Hf2S6Te (space group C2/m), Te vacancy defect (Vac_{Te}); r2SCAN+rVV10 with HSE06 band edges; trap level Et − Ev (2+/0) 0.66 eV; trap depth Ec − Et (2+/0) 1.09 eV; trap level Et − Ev (0/2-) 0.80 eV; trap depth Ec − Et (0/2-) 0.96 eV; trap level Et − Ev (2-/4-) 1.03 eV; trap depth Ec − Et (2-/4-) 0.72 eV
intermetallic Ti2Ta4Nb5 (space group P-1); r2SCAN; mean atomic volume 17.9 Å³/atom